First-principles data

* La₂TeO₆ (#14): r2SCAN meta-GGA electron density of states mass 0.96 m_e, effective density of conduction states at 300 K 2.3e+19 per cm³, distance to the next conduction band 0.35 eV, hole mass 5.7 m_e, hole density of states mass 14 m_e, effective density of valence states at 300 K 1.3e+21 per cm³